With r²SCAN+U, we obtain for monoclinic Ba4CePu3O12 (barium cerium plutonium oxide) (space group #8) a net moment of 0.60 μB per atom.